Task: estimate the r2SCAN+U result for Sr3Mn2O6 [R-3m].
Answer: volume of the unit cell (hexagonal axes, Z = 3) 498.0 Å³

Task: estimate the r2SCAN+U result for Cs3SrNp2O9 [P3m1].
Answer: volume of the unit cell 266.8 Å³ and number of formula units Z 1